Computed values

Q: What does PBEsol give for substitutional antimony on the tin site in cubic Pt$_7$Sn (Fm-3m, #225) (substitution level 1/4)?
A: The density of states N(E) averaged over approximately E$_F$ ± 0.4 eV is 0.966 states/eV per atom.